{"compound": "monoclinic NiRhHg3Mg", "space_group": "C2/m", "method": "DFT (r2SCAN)", "lattice constant a [Å]": 5.815, "lattice constant b [Å]": 9.148, "lattice constant c [Å]": 5.261, "density [g/cm³]": 10.92, "mean distance to the nearest neighbour [Å]": 2.657, "β of the conventional cell [°]": 121.1}
{"compound": "BaV2O6", "space_group": "P-31m", "method": "r2SCAN+SOC", "undoped Seebeck coefficient (a, 900 K) [μV/K]": -163, "undoped Seebeck coefficient (c, 900 K) [μV/K]": 1190}
{"compound": "bcc caesium", "experiment": "C11 2.45 GPa (0 K), C12 2.09 GPa (bcc, single crystal, 78 K), C44 1.48 GPa (bcc, single crystal, 78 K)", "method": "RPBE", "remark": "from a calculation that gave no moduli", "elastic constant C11 [GPa]": 1.8, "elastic constant C12 [GPa]": 1.6, "elastic constant C13 [GPa]": 1.6, "elastic constant C33 [GPa]": 1.8, "elastic constant C44 [GPa]": 1.2, "elastic constant C66 [GPa]": 1.2}
{"compound": "trigonal PtCo2Te6", "space_group": "P-31m", "method": "r2SCAN+rVV10", "exfoliation energy [meV/Å²]": 37.5, "exfoliation energy [meV/atom]": 162, "layer states at Fermi level [per eV per atom]": 0.42, "layer work function [eV]": 5.15, "layer thickness between outermost nuclei [Å]": 2.92}
{"compound": "rhombohedral ordered Cd0.25Zn0.75O", "space_group": "R-3m", "method": "DFT (r2SCAN)", "remark": "doubtful", "hole mass (harmonic mean over directions) [m_e]": 0.779}
{"compound": "GAG garnet", "method": "DFT (r2SCAN)", "specific heat at 300 K [J/(g K)]": 0.448}
{"compound": "tetragonal Sn2PtFeNb2", "space_group": "I-42d", "method": "r2SCAN+SOC", "remark": "The undoped crystal's own electrons and holes change the coefficient by 10 μV/K or more up to 10¹⁸ per cm³ at 600 K and up to 10¹⁹ at 900 K, and the second set's often at heavier doping and lower temperature too. Those values, of which some even have their sign reversed, hang on the gap, and on giving electrons and holes the same relaxation time. HSE06 gives these bands a gap of 1.08 eV", "undoped conductivity over relaxation time (600 K) [×10¹⁸ per Ω m s]": 0.021, "undoped conductivity over relaxation time (900 K) [×10¹⁸ per Ω m s]": 0.31}
{"compound": "SrMgCuGe2", "space_group": "I-4m2", "method": "DFT (r2SCAN)", "shear modulus [GPa]": 45.5, "Young's modulus [GPa]": 110, "Poisson ratio": 0.21, "density [g/cm³]": 5.17, "hydrostatic bulk modulus [GPa]": 63.0, "universal anisotropy index": 0.09}
{"compound": "monoclinic Pt2CoNa2O6", "space_group": "C2/m", "method": "r2SCAN+U", "Curie Weiss temperature [K]": -0.53}
{"compound": "tetragonal VSnMg30O32", "space_group": "P4/mmm", "method": "r2SCAN+U", "mean Bader charge (Mg) [e]": 1.74, "mean Bader charge (Sn) [e]": 1.36, "mean Bader charge (V) [e]": 1.44, "mean Bader charge (O) [e]": -1.72}
{"compound": "stibioclaudetite (SbAsO3)", "space_group": "P21/c", "system": "F_O, site 4e at 0.02 0.59 0.67, in the growth that favours it most", "method": "r2SCAN+rVV10 with HSE06 band edges", "formation energy with Fermi level at valence band top (charge +1) [eV]": -1.38, "formation energy with Fermi level at valence band top (charge 0) [eV]": 1.72, "formation energy with Fermi level at valence band top (charge -1) [eV]": 4.27}
{"compound": "monoclinic AgSBr", "space_group": "C2/m", "method": "hybrid DFT (HSE06)", "computed band gap [eV]": 0.00}